First-principles data

r2SCAN predicts that YMgZn<sub>2</sub>Ga<sub>2</sub> in P-3m1 has a volume of the conventional unit cell (6 atoms) of 110.3 Å³. r2SCAN+rVV10 gives InAl<sub>2</sub>Sb<sub>3</sub> in P-4m2 a unit cell volume (Z = 2) of 370.9 Å³. OFR2 gives Ti3CuAl2 in P3m1 a cell volume V of 94.30 Å³ and a number of atoms in the cell of 6. PET-OMat-S (machine-learned potential) predicts that Tl<sub>2</sub>SeCl<sub>4</sub>Br<sub>2</sub> in I4/mmm has a unit cell volume (18 atoms) of 549.6 Å³. optB86b-vdW gives Nb<sub>5</sub>In in P-62m a volume of the unit cell of 111.3 Å³ and a number of atoms in the cell of 6. HSE06 gives Mg<sub>4</sub>AuIn in I422 a volume of the conventional unit cell of 264.7 Å³ and a number of formula units Z of 2. PET-OMAD-S (machine-learned potential) gives Hg<sub>4</sub>SSe<sub>2</sub>Te in Amm2 a volume of the conventional unit cell of 469.7 Å³, a number of formula units Z of 2 and a volume per atom of 29.35 Å³. r2SCAN gives CoNiCu<sub>10</sub> in C2/m a unit-cell volume of 272.8 Å³ and a number of formula units Z of 2. r2SCAN predicts that HfVW in Imma has a volume of the unit cell (Z = 4) of 205.1 Å³. r2SCAN gives Gd<sub>6</sub>IrAu<sub>2</sub> in P-62m a unit cell volume of 236.9 Å³ and a number of formula units Z of 1. r2SCAN+D3(BJ) gives Zn2SnSe2S2 in C2 a unit cell volume of 330.2 Å³ and a number of atoms in the cell of 14. r2SCAN gives CsRbAg<sub>2</sub>Te<sub>2</sub> in P-3m1 a unit cell volume (6 atoms) of 217.0 Å³. r2SCAN+U gives Na5Tl3Fe2O10 in C2/m a cell volume V of 495.6 Å³ and a number of formula units Z of 2. PBE predicts that Li<sub>2</sub>ScPd in F-43m has a volume of the unit cell of 270.6 Å³ and a number of atoms in the cell of 16. r2SCAN+rVV10 predicts that GeC4F3 in P2 has a cell volume (Z = 2) of 185.3 Å³ and a volume per atom of 11.58 Å³. PET-OMat-S (machine-learned potential) gives TiRu<sub>2</sub>NiAlSi in I4mm a unit cell volume of 315.8 Å³ and a number of atoms in the cell of 24.